We ran r²SCAN+rVV10 on Cs2HfB2O6 (#166) and found that its Vzz(Cs) is 5.78 ×10²¹ V/m², its asymmetry parameter of the electric field gradient at Cs is 0.00, its magnitude of CQ(Cs) is 0.479 MHz, its position of the highest-frequency peak in the cesium NQR spectrum is 0.103 MHz, its Vzz(Hf) is 11.9 ×10²¹ V/m² and its asymmetry parameter of the electric field gradient at Hf is 0.00.
We ran r²SCAN+rVV10 on C5H5N3O (P21/c) and found that its Vzz(O) is -14.1 ×10²¹ V/m², its asymmetry parameter of the electric field gradient at O is 0.44, its magnitude of CQ(O) is 8.75 MHz and its position of the highest-frequency peak in the oxygen NQR spectrum is 2.53 MHz.
When Hf6NS (#148) is calculated with r²SCAN, the Vzz(Hf) is -16.7 ×10²¹ V/m², the asymmetry parameter of the electric field gradient at Hf is 0.44, the magnitude of CQ(Hf) is 1365 MHz, the position of the highest-frequency peak in the hafnium NQR spectrum is 286 MHz, the Vzz(N) is -0.22 ×10²¹ V/m² and the asymmetry parameter of the electric field gradient at N is 0.00.
When Au2Pt5Mg (#139) is calculated with r²SCAN, the Vzz(Mg) is -0.31 ×10²¹ V/m², the asymmetry parameter of the electric field gradient at Mg is 0.00, the magnitude of CQ(Mg) is 1.51 MHz and the position of the highest-frequency peak in the magnesium NQR spectrum is 0.453 MHz.
We ran r²SCAN on Rb3Na4Au4 (Immm) and found that its Vzz(Na) is 0.20 ×10²¹ V/m², its asymmetry parameter of the electric field gradient at Na is 0.70, its magnitude of CQ(Na) is 0.497 MHz and its position of the highest-frequency peak in the sodium NQR spectrum is 0.268 MHz.
We ran r²SCAN on Zr2Ta2Ru (I4/mmm) and found that its Vzz(Zr) is -2.39 ×10²¹ V/m², its asymmetry parameter of the electric field gradient at Zr is 0.00, its magnitude of CQ(Zr) is 10.2 MHz, its position of the highest-frequency peak in the zirconium NQR spectrum is 3.05 MHz, its Vzz(Ta) is 18.8 ×10²¹ V/m² and its asymmetry parameter of the electric field gradient at Ta is 0.00.
When Zn4KSb3O12 (#146) is calculated with r²SCAN, the Vzz(K) is 1.65 ×10²¹ V/m², the asymmetry parameter of the electric field gradient at K is 0.00, the magnitude of CQ(K) is 2.40 MHz, the position of the highest-frequency peak in the potassium NQR spectrum is 1.20 MHz, the Vzz(Sb) is -5.00 ×10²¹ V/m² and the asymmetry parameter of the electric field gradient at Sb is 0.78.
When Hf2ScSr3O9 (#164) is calculated with r²SCAN, the Vzz(Sc) is 0.01 ×10²¹ V/m², the Vzz(Hf) is -0.42 ×10²¹ V/m², the asymmetry parameter of the electric field gradient at Hf is 0.00, the magnitude of CQ(Hf) is 34.1 MHz and the position of the highest-frequency peak in the hafnium NQR spectrum is 7.31 MHz.
When CsAgTeF6 (P1) is calculated with r²SCAN, the Vzz(Cs) is 5.51 ×10²¹ V/m², the asymmetry parameter of the electric field gradient at Cs is 0.37, the magnitude of CQ(Cs) is 0.457 MHz, the position of the highest-frequency peak in the cesium NQR spectrum is 0.097 MHz, the Vzz(Ag) is -12.7 ×10²¹ V/m² and the asymmetry parameter of the electric field gradient at Ag is 0.91.
When Ga5RhLi (#123) is calculated with r²SCAN, the Vzz(Li) is -0.07 ×10²¹ V/m², the asymmetry parameter of the electric field gradient at Li is 0.00, the magnitude of CQ(Li) is 0.066 MHz, the position of the highest-frequency peak in the lithium NQR spectrum is 0.033 MHz, the Vzz(Rh) is 1.97 ×10²¹ V/m² and the asymmetry parameter of the electric field gradient at Rh is 0.00.
When ferropseudobrookite (ferrous dititanate) is calculated with r²SCAN+U, the Vzz(Fe) is 18.5 ×10²¹ V/m², the asymmetry parameter of the electric field gradient at Fe is 0.20, the Vzz(Ti) is 1.23 ×10²¹ V/m², the asymmetry parameter of the electric field gradient at Ti is 0.71, the magnitude of CQ(Ti) is 7.33 MHz and the position of the highest-frequency peak in the titanium NQR spectrum is 1.49 MHz.
When In4Rh5Ta (#123) is calculated with r²SCAN, the Vzz(Ta) is 7.98 ×10²¹ V/m², the asymmetry parameter of the electric field gradient at Ta is 0.00, the magnitude of CQ(Ta) is 611 MHz and the position of the highest-frequency peak in the tantalum NQR spectrum is 131 MHz.
We ran r²SCAN+rVV10 on C18H30O2 (P-1) and found that its Vzz(O) is 17.9 ×10²¹ V/m², its asymmetry parameter of the electric field gradient at O is 0.70, its magnitude of CQ(O) is 11.1 MHz and its position of the highest-frequency peak in the oxygen NQR spectrum is 3.07 MHz.
When PdNiFe2 (#139) is calculated with r²SCAN, the Vzz(Fe) is 3.18 ×10²¹ V/m², the asymmetry parameter of the electric field gradient at Fe is 0.00, the Vzz(Ni) is 0.97 ×10²¹ V/m², the asymmetry parameter of the electric field gradient at Ni is 0.00, the magnitude of CQ(Ni) is 3.79 MHz and the position of the highest-frequency peak in the nickel NQR spectrum is 1.89 MHz.
We ran r²SCAN+rVV10 on YSb3Se6 (#11) and found that its Vzz(Y) is 1.27 ×10²¹ V/m² and its asymmetry parameter of the electric field gradient at Y is 0.80.
We ran r²SCAN on Zr4AuSnC2 (P-6m2) and found that its Vzz(Sn) is -34.4 ×10²¹ V/m², its asymmetry parameter of the electric field gradient at Sn is 0.00 and its asymmetry parameter of the electric field gradient at C is 0.00.
When SrAl2P4O14 (#2) is calculated with r²SCAN, the Vzz(Sr) is 11.5 ×10²¹ V/m², the asymmetry parameter of the electric field gradient at Sr is 0.63, the magnitude of CQ(Sr) is 84.9 MHz and the position of the highest-frequency peak in the strontium NQR spectrum is 13.7 MHz.
When Ir3RhFe2 (#63) is calculated with r²SCAN, the Vzz(Rh) is 1.21 ×10²¹ V/m².
When Mg4Pt5Al (P4/mmm) is calculated with r²SCAN, the Vzz(Al) is -0.32 ×10²¹ V/m², the asymmetry parameter of the electric field gradient at Al is 0.00, the magnitude of CQ(Al) is 1.15 MHz and the position of the highest-frequency peak in the aluminum NQR spectrum is 0.344 MHz.
We ran r²SCAN on In3Zn3La2 (#47) and found that its Vzz(La) is 1.46 ×10²¹ V/m², its asymmetry parameter of the electric field gradient at La is 0.53, its magnitude of CQ(La) is 7.26 MHz and its position of the highest-frequency peak in the lanthanum NQR spectrum is 1.51 MHz.
We ran r²SCAN on Sr2PtAlO6 (P-1) and found that its Vzz(Sr) is -0.71 ×10²¹ V/m², its asymmetry parameter of the electric field gradient at Sr is 0.62, its magnitude of CQ(Sr) is 5.25 MHz, its position of the highest-frequency peak in the strontium NQR spectrum is 0.848 MHz, its Vzz(Al) is -0.10 ×10²¹ V/m² and its asymmetry parameter of the electric field gradient at Al is 0.82.
We ran r²SCAN on SnAl2Au6 (#12) and found that its Vzz(Al) is 1.45 ×10²¹ V/m², its asymmetry parameter of the electric field gradient at Al is 0.36, its magnitude of CQ(Al) is 5.13 MHz, its position of the highest-frequency peak in the aluminum NQR spectrum is 1.50 MHz, its Vzz(Sn) is 18.4 ×10²¹ V/m² and its asymmetry parameter of the electric field gradient at Sn is 0.01.
We ran r²SCAN on LiCe2Ag3S6 (C2/m) and found that its Vzz(Li) is 0.022 ×10²¹ V/m², its asymmetry parameter of the electric field gradient at Li is 0.89, its magnitude of CQ(Li) is 0.021 MHz and its position of the highest-frequency peak in the lithium NQR spectrum is 0.012 MHz.
When Sc2MgN (Cmcm) is calculated with r²SCAN, the Vzz(Mg) is 1.48 ×10²¹ V/m², the asymmetry parameter of the electric field gradient at Mg is 0.44, the magnitude of CQ(Mg) is 7.11 MHz, the position of the highest-frequency peak in the magnesium NQR spectrum is 2.06 MHz, the Vzz(N) is 0.87 ×10²¹ V/m² and the asymmetry parameter of the electric field gradient at N is 0.72.
When Ca6Sb2PS (P21/c) is calculated with r²SCAN+rVV10, the Vzz(S) is -2.22 ×10²¹ V/m², the asymmetry parameter of the electric field gradient at S is 0.86, the magnitude of CQ(S) is 3.72 MHz and the position of the highest-frequency peak in the sulfur NQR spectrum is 2.08 MHz.
When Mg2TiO4 (dimagnesium titanate) (#91) is calculated with r²SCAN, the Vzz(Ti) is -1.34 ×10²¹ V/m², the asymmetry parameter of the electric field gradient at Ti is 0.24, the magnitude of CQ(Ti) is 7.99 MHz and the position of the highest-frequency peak in the titanium NQR spectrum is 1.70 MHz.
When Ca2Ir2Sn2B (C2/m) is calculated with r²SCAN, the Vzz(B) is -2.69 ×10²¹ V/m², the asymmetry parameter of the electric field gradient at B is 0.20, the magnitude of CQ(B) is 2.64 MHz and the position of the highest-frequency peak in the boron NQR spectrum is 1.33 MHz.
We ran r²SCAN on AlZn8Pt6 (#148) and found that its Vzz(Al) is 3.95 ×10²¹ V/m², its asymmetry parameter of the electric field gradient at Al is 0.00, its magnitude of CQ(Al) is 14.0 MHz and its position of the highest-frequency peak in the aluminum NQR spectrum is 4.20 MHz.
We ran r²SCAN on LaRh2Sn (R-3m) and found that its Vzz(La) is -15.8 ×10²¹ V/m², its asymmetry parameter of the electric field gradient at La is 0.00, its magnitude of CQ(La) is 78.7 MHz, its position of the highest-frequency peak in the lanthanum NQR spectrum is 16.9 MHz, its Vzz(Rh) is 8.58 ×10²¹ V/m² and its asymmetry parameter of the electric field gradient at Rh is 0.00.
We ran r²SCAN on antiperovskite AlNd3C and found that its Vzz(Al) is 0.00 ×10²¹ V/m² and its Vzz(C) is 0.00 ×10²¹ V/m².
We ran r²SCAN+rVV10 on Rb4HI3 (#13) and found that its Vzz(H) is 0.011 ×10²¹ V/m², its asymmetry parameter of the electric field gradient at H is 0.13, its magnitude of CQ(H) is 0.0008 MHz and its position of the highest-frequency peak in the hydrogen NQR spectrum is 0.0006 MHz.
We ran r²SCAN+rVV10 on MgY6Te8 (#225) and found that its Vzz(Y) is 0.45 ×10²¹ V/m², its asymmetry parameter of the electric field gradient at Y is 0.32 and its Vzz(Mg) is 0.00 ×10²¹ V/m².